DFT results

Task: estimate the PET-OMat-S (machine-learned potential) result for AgTi$_4$ (space group I4/mmm, No. 139).
Answer: cell volume 172.8 Å³ and number of atoms in the cell 10

Q: What does MACE-MPA-0+D3(BJ) (machine-learned potential) give for In$_3$AlGa$_2$P$_3$As$_3$ (space group P31c, No. 159)?
A: The cell volume (24 atoms) is 583.4 Å³.

Task: estimate the LDA result for TaFeP (space group Pnma, No. 62).
Answer: cell volume 145.0 Å³ and number of atoms in the cell 12

Q: What does PBEsol give for Ta$_5$Mo (space group P$\bar{3}$m1, No. 164)?
A: The cell volume (Z = 1) is 103.2 Å³.

Q: What does MACE-MPA-0 (machine-learned potential) give for LaLuAl$_2$O$_6$ (space group P$\bar{3}$m1, No. 164)?
A: The cell volume (10 atoms) is 124.8 Å³.

Task: estimate the r2SCAN result for Cs$_2$LiPO$_4$ (space group Cmc2$_1$, No. 36).
Answer: cell volume (Z = 4) 567.4 Å³

Q: What does HSE06 give for RbVCl$_3$ (space group P6$_3$/mmc, No. 194)?
A: The cell volume (10 atoms) is 269.1 Å³.

Q: What does PBEsol give for Mg$_3$Ag$_2$P$_2$Te (space group P4/mmm, No. 123)?
A: The cell volume is 156.1 Å³ and the number of formula units Z is 1.